Within DFT-r2SCAN, SnO2 (space group Pbcn) is found to have a one-dimensional rms displacement of Sn atoms at 298 K of 0.054 angstrom and a one-dimensional rms displacement of O atoms at 298 K of 0.073 angstrom.

Within DFT-HSE06, the (100) face of Sr5In2P6 (space group Pbam) (outermost layer P, subsurface Sr, from the bulk band edges) is found to have a surface ionization potential of 3.80 eV.

Within DFT-r2SCAN, Ba8Ag3Au2 (space group Cmmm) is found to have a formation energy from the elements of -0.34 eV atom⁻¹.

LuCrO4Cl (space group C2/m) was studied in r2SCAN + SOC, where its spin splitting of the valence band equals 0.00 meV, its VB spin-splitting coefficient α equals 0.00 eV Å, its CB spin splitting equals 0.00 meV and its conduction band spin splitting parameter α_c equals 0.00 eV Å.

Within r2SCAN-L, GaAlNAs (space group P3m1) is found to have a formation energy from the elements of -0.45 eV atom⁻¹.

Within DFT-r2SCAN, Rb3Gd(BO3)2 (space group P-3m1) is found to have an ab-plane hole mass of 1.7 mₑ.

Within r2SCAN+rVV10 with HSE06 band edges, a film of KHoS2(10-14) [R-3m] on Li2Se(110) [Fm-3m] (remark: 4f levels left out) is found to have a VBO (film relative to the substrate) of -0.40 eV and a CBO (film relative to the substrate) of -0.90 eV.

The (40-1) face of TiGeTe6 (space group C2/m) (outermost layer Te, subsurface half a plane of Te, Te, half a plane of Te and Te, from the bulk band edges) was studied in r2SCAN+rVV10, where its surface electron affinity χ equals 4.53 eV.

Within DFT-r2SCAN, Lu4Zr3O12 (space group P1) is found to have a mean Bader atomic volume of lutetium of 11.8 Å^3, a mean Bader atomic volume of zirconium of 10.2 Å^3 and a mean Bader atomic volume of oxygen of 13.6 Å^3.

double perovskite Ca2ScTaO6 was studied in DFT-r2SCAN, where its G equals 98.1 GPa, its elastic modulus (E) equals 247 GPa, its Poisson's coefficient ν equals 0.26, its mass density equals 5.48 g cm⁻³, its bulk modulus of elasticity equals 169 GPa and its universal anisotropy index A^U equals 0.05.

Within DFT-PBEsol, CrNi6Sn (space group P4/mmm) (+2% uniaxial strain along [001], other dimensions held) is found to have a magnetic moment of 0.23 μB per atom.

Within DFT-HSE06, O-site Cl in TeO2 (space group C2/c) (remark: further charges may be stable) is found to have a (+/-) thermodynamic transition level above the valence band edge of 2.45 eV and a (+/-) thermodynamic transition level below the conduction band edge of 1.32 eV.

Na2MnTi2Se6 (space group C2/m) was studied in DFT-r2SCAN, where its mean Bader atomic volume of sodium equals 9.6 Å^3, its mean Bader atomic volume of manganese equals 12.0 Å^3, its mean Bader atomic volume of titanium equals 9.8 Å^3 and its mean Bader atomic volume of selenium equals 33.6 Å^3.

Within DFT-r2SCAN, SrNiAsH (space group P4/nmm) is found to have a formation energy from the elements of -0.74 eV atom⁻¹.

Within DFT-r2SCAN, Y4P3S (space group I4/mmm) is found to have a mass density of 4.45 g cm⁻³, an energy relative to the most stable decomposition products of -1 meV per atom, a cohesive energy per atom of 5.75 eV atom⁻¹ and an electronic density of states at the Fermi level N(E_F) of 0.20 per eV per atom.

SrCuAs (space group P63/mmc) was studied in DFT-r2SCAN, where its G equals 46.5 GPa, its elastic modulus (E) equals 112 GPa, its Poisson's coefficient ν equals 0.21, its mass density equals 5.61 g cm⁻³, its bulk modulus of elasticity equals 62.3 GPa and its universal anisotropy index A^U equals 0.28.

NbWRu6Si4 (space group I4/mmm) was studied in WC, where its cell volume per atom equals 13.3 Å^3/atom.

Within DFT-r2SCAN, La3Mg2Pt3In (space group Amm2) is found to have an elastic stiffness C11 of 121 GPa, an elastic stiffness C12 of 69.7 GPa, an elastic stiffness C13 of 72.5 GPa, an elastic stiffness C22 of 109 GPa, an elastic stiffness C23 of 54.4 GPa and an elastic stiffness C33 of 112 GPa.

ordered SiS0.5Te0.5Se (space group Cm) was studied in rVV10, where its calculated lowest direct bandgap equals 1.188 eV.

Within DFT-r2SCAN, BaGe7N10 (space group Pc) is found to have a n(Ba 5p) per atom summed over filled states of 6.0, a mean energy of the filled barium 5p states measured from the valence band edge of -11.81 eV, a n(Ge 4s) per atom summed over filled states of 0.8, a mean energy of the filled germanium 4s states measured from the valence band edge of -9.91 eV, a n(Ge 4p) per atom summed over filled states of 1.2 and a mean energy of the filled germanium 4p states measured from the valence band edge of -4.41 eV.

ordered Hf0.75Zr0.25S0.5Se1.5 (space group Pm) was studied in PET-MAD-S 1.6+D3(BJ) (machine-learned potential), where its lowest zone-center optical phonon frequency (negative if imaginary) equals 37.44 cm^-1.

Within DFT-r2SCAN, a sheet of Hf2S2SeTe (space group Pm) (1 layer) is found to have a surface ionization potential of 5.21 eV.

Mg5ZnO6 (space group C2/m) was studied in DFT-r2SCAN, where its first-neighbor distance r(Mg–O) equals 2.08 angstrom and its first-neighbor distance r(Zn–O) equals 2.13 angstrom.

La2ThS5 (space group Pnma) was studied in DFT-r2SCAN, where its E_above_hull equals 0.0 meV per atom, its cohesive energy per atom equals 6.05 eV atom⁻¹, its mass density equals 5.70 g cm⁻³ and its formation energy E_f calculated with spin–orbit coupling (SOC) equals -2.481 eV atom⁻¹.